1. GaB₃SbAs₃ (space group R3m): MACE-MPA-0 (machine-learned potential) unit cell volume (hexagonal axes) 410.2 Å³, number of formula units Z 3
2. ordered Hg₀.₄Zn₀.₆S₀.₂Te₀.₈ (space group R3m): DFT-LDA unit cell volume (hexagonal axes) 842.1 Å³, number of atoms in the cell 30
3. MoTc (space group Pm3̄m): r2SCAN meta-GGA unit cell volume 30.00 Å³, number of formula units Z 1
4. CsIrSe2 (space group P-3m1): r2SCAN meta-GGA unit cell volume 103.4 Å³, number of formula units Z 1
5. rutile-type TaO₂: r2SCAN meta-GGA unit cell volume (Z = 2) 70.57 Å³
6. bixbyite In2O3 (space group Ia-3): DFT (PBEsol) unit cell volume (Z = 16) 1049 Å³
7. C₃₈H₅₂N₂S₂ (space group P1̄): HSE06+D3 unit cell volume (94 atoms) 812.1 Å³
8. ordered SrZn₂Sn₀.₂₅Ge₀.₂₅Si₁.₅ (space group I4̄2m): DFT (PBEsol) unit cell volume 775.7 Å³, number of atoms in the cell 40
9. anti-Ruddlesden-Popper Ca₄P₂O: DFT (PBE) unit cell volume 307.4 Å³, number of atoms in the cell 14, volume per atom 21.96 Å³
10. monoclinic KClO₃: r2SCAN+D3 unit cell volume (10 atoms) 165.1 Å³
11. α-quartz SiO₂: DFT (PBEsol) unit cell volume 115.7 Å³, number of atoms in the cell 9
12. SnV₂O₆ (space group C2/c): r2SCAN meta-GGA unit cell volume (Z = 4) 408.6 Å³
13. Mn4Hf2Si3Ge (space group Pma2): DFT (PBE) unit cell volume 275.6 Å³, number of atoms in the cell 20, volume per atom 13.78 Å³
14. FeNi₅ (space group Cmmm): EAM (force field) unit cell volume (Z = 2) 132.2 Å³, volume per atom 11.02 Å³
15. Na3TiCl6 (space group P21/c): r2SCAN+U unit cell volume (Z = 2) 459.8 Å³
16. Sr₂CaTl (space group I4̄): r2SCAN+rVV10 unit cell volume 1289 Å³, number of atoms in the cell 32, volume per atom 40.28 Å³
17. LiSrSb (space group Pnma): r2SCANh unit cell volume 329.5 Å³, number of formula units Z 4
18. Ti₂Si₃C₅ (space group P3m1): MACE-MPA-0 (machine-learned potential) unit cell volume (Z = 1) 116.5 Å³
19. ordered Sr₀.₂₅Ca₀.₇₅HfSb₂ (space group R3̄m): PET-OMat-S (machine-learned potential) unit cell volume (hexagonal axes) 1375 Å³, number of atoms in the cell 48, volume per atom 28.65 Å³
20. PbSnSe2 (space group R-3m): r2SCAN+rVV10 unit cell volume (hexagonal axes, 12 atoms) 334.7 Å³, volume per atom 27.89 Å³
21. Ti₃SiO₈ (space group R3̄): DFT (PBEsol) unit cell volume (hexagonal axes, 36 atoms) 320.4 Å³, volume per atom 8.901 Å³
22. Au₂PtIn (space group I4̄m2): r2SCAN meta-GGA unit cell volume (8 atoms) 140.0 Å³, volume per atom 17.50 Å³
23. Yb₂CrH₆ (space group Fm3̄m): r2SCAN meta-GGA unit cell volume 347.8 Å³, number of atoms in the cell 36
24. Tl₂CeDySe₄ (space group P2/m): r2SCAN+rVV10 unit cell volume 237.4 Å³, number of atoms in the cell 8, volume per atom 29.68 Å³